{"compound": "K2CdSiTe4", "space_group": "I-42m", "system": "I-42m ordering, 33% unlike pairs", "method": "HSE06", "total energy with respect to the I-42m configuration with 100% unlike-atom pairs [meV atom⁻¹]": 82.06}